Within MACE-MPA-0 (machine-learned potential), InScYN₃ (P2/m) is found to have a unit cell volume of 157.9 Å³ and a number of atoms in the cell of 12.
Within DFT-r2SCAN, ordered Mg₀.₇₅Cd₀.₂₅O (Pmn2₁) is found to have a unit cell volume of 204.8 Å³, a number of atoms in the cell of 16 and a volume per atom of 12.80 Å³.